First-principles data

monoclinic As3Mg2PSn2 (C2, #5)
functional: r2SCAN+rVV10 shifted to the HSE06 gap
index of refraction for b-polarized light (589 nm): 3.59
refractive index at 589 nm at 13° to the c axis: 3.60
n (λ = 589 nm, E at 14° to a): 3.67

triclinic O8Ti4V (P1, #1)
functional: r2SCAN+U shifted to the HSE06 gap
refractive index n at 27° from [010] (λ = 589 nm): 2.60
n (λ = 589 nm, E at 17° to a): 3.07
refractive index at 589 nm at 64° to the c axis: 3.52